Computed values

## Ba2SeH2 (space group P-3m1)
BEEF-vdW results
unit cell volume (Z = 1): 140.5 Å³
volume per atom: 28.09 Å³

## Mo4Ru5Al (space group P4/mmm, no. 123)
DFT (PBEsol) results
volume of the unit cell (10 atoms): 141.2 Å³

## RbSeO2F (space group P21/m, no. 11)
DFT (r2SCAN) results
unit cell volume (10 atoms): 202.4 Å³
volume per atom: 20.24 Å³

## Pb3GeTe4 (space group I-43m, no. 217)
r²SCAN+rVV10 results
unit cell volume: 2145 Å³
number of atoms in the cell: 64
volume per atom: 33.51 Å³

## Ti2Nb (space group Cmcm, no. 63)
OFR2 results
unit cell volume: 207.5 Å³
number of formula units Z: 4

## Ta4Mo3Cr (space group P4/mmm, no. 123)
DFT (r2SCAN) results
cell volume V (Z = 1): 129.8 Å³
volume per atom: 16.22 Å³

## CsCl-type OsSi
DFT (r2SCAN) results
cell volume V (2 atoms): 25.30 Å³
volume per atom: 12.65 Å³

## BiScS2 (space group C2/c)
r²SCAN+rVV10 results
cell volume V: 390.7 Å³
number of formula units Z: 4

## Ca2Os2SiGeC (space group Cm)
hybrid DFT (HSE06) results
conventional cell volume (Z = 2): 247.6 Å³

## TaMn5Al4 (space group P4/mmm, no. 123)
DFT (PBEsol) results
unit-cell volume: 127.3 Å³
number of atoms in the cell: 10

## InAl3AsP3 (space group Cm)
GFN1-xTB (tight binding) results
unit-cell volume: 360.3 Å³
number of atoms in the cell: 16

## NiPdSi2 (space group Pmc21)
MACE-MPA-0 (machine-learned potential) results
conventional cell volume (8 atoms): 107.1 Å³